First-principles data

DFT (PBEsol) run on barium yttrium cobalt oxide BaY2CoO5 (space group #71) finished: volume of the conventional unit cell = 238.6 Å³, number of formula units Z = 2, volume per atom = 13.26 Å³
r²SCAN+rVV10 run on rubidium sodium americium iodide Rb2NaAmI6 (space group #166) finished: volume of the conventional unit cell (hexagonal axes) = 1355 Å³, number of atoms in the cell = 30, volume per atom = 45.17 Å³
DFT (r2SCAN) run on YbPt intermetallic (space group #221) (remark: doubtful) finished: volume of the conventional unit cell (2 atoms) = 40.69 Å³
WC run on cubic magnesium germanide finished: volume of the conventional unit cell (12 atoms) = 261.1 Å³, volume per atom = 21.76 Å³
r²SCAN+rVV10 run on Be3PtTe4 (space group P42/mmc) finished: volume of the conventional unit cell = 372.2 Å³, number of formula units Z = 2
DFT (r2SCAN) run on NaMo6Se8 (space group R-3) finished: volume of the conventional unit cell (hexagonal axes, Z = 3) = 964.4 Å³, volume per atom = 21.43 Å³
DFT (PBEsol) run on Cd24Be7SnSe32 (space group P-43m) finished: volume of the conventional unit cell = 1627 Å³, number of atoms in the cell = 64, volume per atom = 25.42 Å³
PET-MAD-S 1.6 (machine-learned potential) run on Ge1 In4 Sb2 Se1 (space group #121) finished: volume of the conventional unit cell = 514.6 Å³, number of atoms in the cell = 16